Computed values

Within PBE0, hexagonal GaPtMn (P6_3/mmc) is found to have a spin moment of manganese of 4.32 μB.